Computed values

DFT-PBE predicts that Sn2SiGe3 (space group Cm, #8) has a volume of the unit cell of 324.7 Å³, a number of atoms in the cell of 12 and a volume per atom of 27.06 Å³.
DFT-r2SCAN gives Ag3AsO4 (space group P-43n, #218) a volume of the unit cell (Z = 2) of 231.7 Å³ and a volume per atom of 14.48 Å³.
PET-OMat-S (machine-learned potential) gives PtPdSi2 (space group Cc) a volume of the unit cell of 486.5 Å³ and a number of atoms in the cell of 32.
DFT-r2SCAN gives lithium aluminum niobium oxide (Li4AlNbO6) (space group C2, #5) a volume of the unit cell of 211.7 Å³ and a number of formula units Z of 2.
r²SCAN+D4 predicts that cerium silicide (CeSi) (space group Pnma, #62) has a volume of the unit cell of 193.4 Å³, a number of formula units Z of 4 and a volume per atom of 24.18 Å³.
DFT-PBEsol gives lead titanium tin oxide (Pb2TiSnO6) (space group P4/mmm, #123) a volume of the unit cell (10 atoms) of 128.1 Å³.
rev-vdW-DF2 gives intermetallic YHfNi2 (space group P4/mmm, #123) a volume of the unit cell of 69.38 Å³ and a number of atoms in the cell of 4.
MS2 gives indium iodide (InI) (space group Cmcm, #63) a volume of the unit cell (8 atoms) of 288.2 Å³ and a volume per atom of 36.03 Å³.